Calculated properties

Mg₅Sb₂Te₂ in #164
functional: rev-vdW-DF2
cell volume V: 237.8 Å³
number of atoms in the cell: 9

CuCo₅Ti₂ in #139
functional: EAM (force field)
cell volume V: 202.9 Å³
number of formula units Z: 2

Sc5Pd2Ga5 in Immm
functional: PBEsol
cell volume V: 429.8 Å³
number of atoms in the cell: 24

CdAg₂SiO₄ in #121
functional: HSE06
cell volume V (16 atoms): 228.5 Å³

antifluorite rubidium oxide in #225
functional: r2SCAN+rVV10
cell volume V: 299.6 Å³
number of atoms in the cell: 12

HfScN in #187
functional: r2SCAN
cell volume V: 92.58 Å³
number of atoms in the cell: 6

Sn₅C₄Ge in #160
functional: PBEsol
cell volume V (hexagonal axes, 30 atoms): 543.4 Å³

Fe₂MnSi in #166
functional: CHGNet 0.3.0 (machine-learned potential)
cell volume V (hexagonal axes): 130.8 Å³
number of atoms in the cell: 12
volume per atom: 10.90 Å³

ZnCdTe₂ in #160
functional: PBE
cell volume V (hexagonal axes): 394.6 Å³
number of formula units Z: 3
volume per atom: 32.88 Å³

ZrRhCu in Pnma
functional: r2SCAN
cell volume V: 193.0 Å³
number of formula units Z: 4

Ba(O2)2 in C2/c
functional: r2SCAN+rVV10
cell volume V (20 atoms): 281.6 Å³
volume per atom: 14.08 Å³

AcBi16Sc15O48 in R3
functional: r2SCANh
cell volume V (hexagonal axes, 240 atoms): 3384 Å³

silver chloride in #194
functional: HSE06
cell volume V (4 atoms): 87.56 Å³

BiZnTe in #31
functional: SevenNet-0 (machine-learned potential)
remark: doubtful: it relaxed to a cell whose proportions differ from the given one's by over 8%
cell volume V (6 atoms): 173.2 Å³
volume per atom: 28.86 Å³

Na6Ga2As3P in Cm
functional: r2SCAN+D4
cell volume V: 563.1 Å³
number of formula units Z: 2

hexagonal americium sesquioxide
functional: r2SCAN
cell volume V (5 atoms): 73.85 Å³
volume per atom: 14.77 Å³

InHI in #71
functional: PET-MAD-S 1.6 (machine-learned potential)
cell volume V: 383.2 Å³
number of atoms in the cell: 12

AlAuSe₂ in #115
functional: rev-vdW-DF2
cell volume V: 91.49 Å³
number of atoms in the cell: 4

WHfO₅ in #2
functional: r2SCAN
cell volume V: 856.8 Å³
number of formula units Z: 10

AlPtTcTi in #216
functional: r2SCAN
cell volume V (Z = 4): 230.2 Å³
volume per atom: 14.39 Å³

GeSi3O8 in P-4
functional: PET-MAD-S 1.6 (machine-learned potential)
cell volume V (12 atoms): 181.5 Å³

V₂Ta in #65
functional: PET-OMat-S (machine-learned potential)
cell volume V: 181.9 Å³
number of atoms in the cell: 12

LaCN₂I in #11
functional: r2SCAN+rVV10
cell volume V (Z = 2): 199.3 Å³
volume per atom: 19.93 Å³

ZrY₂P₃ in #139
functional: PBEsol
cell volume V (12 atoms): 245.0 Å³